{"compound": "Cr18Si5O33(CH3)5(BO3)", "space_group": "P3", "method": "r2SCAN+U+rVV10", "cell volume (80 atoms) [Å³]": 886.4}
{"compound": "CuTe2Cl", "space_group": "P2_1/c", "method": "r2SCAN meta-GGA", "cell volume [Å³]": 459.5, "number of formula units Z": 4}